First-principles data

* SrZrO3 [Pnma]: r2SCAN density ρ 5.43 g cm⁻³, formation energy with respect to competing phases -38 meV per atom, cohesive energy (E_coh) 6.79 eV per atom; vs expt.: density 5.46 g/cm³ (orthorhombic-I perovskite, 298 K, theoretical density)